Crystal  Space group  Functional  Result
Cs₂KMnF₆  Fm3̄m  PBEsol, at 300 K with vibrations, on the crystal relaxed again in that  unit cell volume 753.2 Å³; number of formula units Z 4; volume per atom 18.83 Å³
CaCu6As2  P4/mmm  SevenNet-0 (machine-learned potential)  cell volume (Z = 1) 144.0 Å³; volume per atom 16.00 Å³
Pr₃Pt₄  R3̄  r²SCAN  volume of the unit cell (hexagonal axes, Z = 6) 958.4 Å³
Cd₂SSe  P4/mmm  PET-OMAD-S (machine-learned potential)  cell volume 84.33 Å³; number of formula units Z 1
HfSi5N8  I-4  r²SCAN  conventional cell volume 292.2 Å³; number of formula units Z 2
Pb₂Ge₂TeSe₃  Cm  PBE  conventional cell volume 474.0 Å³; number of formula units Z 2
MoReRh₂  P4/mmm  r²SCAN  unit-cell volume 57.12 Å³; number of formula units Z 1
PbZnS₂  I4/mcm  LDA  unit cell volume 318.5 Å³; number of atoms in the cell 16
LaLuGeN₂O₂  P3m1  MACE-MPA-0 (machine-learned potential)  cell volume V (7 atoms) 116.1 Å³
B₄P₃N  Imm2  LDA  volume of the conventional unit cell (16 atoms) 222.9 Å³
CaScPt₂  P4/mmm  r²SCAN  unit cell volume 77.24 Å³; number of formula units Z 1; volume per atom 19.31 Å³
SrCaCrReO₆  F4̄3m  PET-OMat-S (machine-learned potential)  volume of the unit cell 486.3 Å³; number of atoms in the cell 40
Mo₃O₄  I4₁/amd  r2SCAN+U  cell volume 357.6 Å³; number of atoms in the cell 28
Ti₃AuAl₂  P4/mmm  LDA  volume of the unit cell 92.99 Å³; number of atoms in the cell 6; volume per atom 15.50 Å³
CdTe  Pnma  r2SCAN+rVV10  cell volume (Z = 4) 265.4 Å³
Ag₇CuZn₁₆Ga₈S₃₂  I4̄2m  r2SCANh  cell volume V (Z = 2) 2604 Å³; volume per atom 20.34 Å³